DFT results

formula & symmetry & system & theory & ΔE vs. P63 order [meV atom⁻¹] \\
\hline
SnSiO4 & P312 & P312 order with 12% unlike pairs & DFT (PBEsol) & 8.078 \\